DFT results

DFT (r2SCAN) gives monoclinic HoTi$_{31}$C$_{31}$H (C2/m) a unit cell volume (Z = 2) of 1320 Å³.
BLYP predicts that CSi2 (P3m1) has a unit cell volume (6 atoms) of 83.90 Å³.
r2SCAN+rVV10 gives rhombohedral Hf$_{2}$TaAs$_{2}$Te$_{2}$ (R$\bar{3}$m) a unit cell volume (hexagonal axes) of 500.4 Å³ and a number of atoms in the cell of 21.
DFT (PBEsol) predicts that Ruddlesden-Popper Ba2PbO4 (I4/mmm) has a unit cell volume of 245.5 Å³ and a number of formula units Z of 2.
PET-OMAD-S (machine-learned potential) gives monoclinic InGa$_{2}$N$_{3}$ (Cm) a unit cell volume (Z = 4) of 305.2 Å³.
AM05 predicts that orthorhombic KCuS (Cmcm) has a unit cell volume of 377.1 Å³ and a number of formula units Z of 4.
BLYP predicts that hexagonal Sr$_{2}$PdAl$_{2}$Ga (P$\bar{6}$m2) has a unit cell volume (6 atoms) of 166.7 Å³ and a volume per atom of 27.79 Å³.
DFT (r2SCAN) gives Au3Zn2 (C2/m) a unit cell volume of 160.3 Å³ and a number of formula units Z of 2.
r2SCAN+rVV10 predicts that tetragonal Sr$_{2}$ScO$_{3}$Cl (P4/nmm) has a unit cell volume of 231.8 Å³ and a number of formula units Z of 2.
DFT (r2SCAN) predicts that BaSrGa (C2/m) has a unit cell volume of 485.3 Å³ and a number of formula units Z of 4.
r2SCAN+rVV10 predicts that AgTaCl6 (R3) has a unit cell volume (hexagonal axes, Z = 3) of 604.6 Å³.
DFT (r2SCAN) gives tetragonal Ba$_{3}$Sc$_{2}$Te$_{2}$O$_{12}$ (P4$_{2}$/mcm) a unit cell volume (Z = 2) of 535.4 Å³ and a volume per atom of 14.09 Å³.
r2SCAN+rVV10 predicts that cubic Tl$_{2}$CaO$_{4}$ (Fd$\bar{3}$m) has a unit cell volume of 868.0 Å³, a number of formula units Z of 8 and a volume per atom of 15.50 Å³.
DFT (r2SCAN) predicts that hexagonal Mg$_{4}$IrPtSi$_{2}$ (P$\bar{6}$m2) has a unit cell volume of 133.7 Å³ and a number of formula units Z of 1.
DFT (PBEsol) predicts that tetragonal Mn$_{2}$FeAl$_{3}$ (P4/mmm) has a unit cell volume (Z = 1) of 72.85 Å³.
DFT (PBE) predicts that orthorhombic Sr$_{2}$Co$_{4}$AsSb$_{3}$ (Amm2) has a unit cell volume of 412.2 Å³ and a number of atoms in the cell of 20.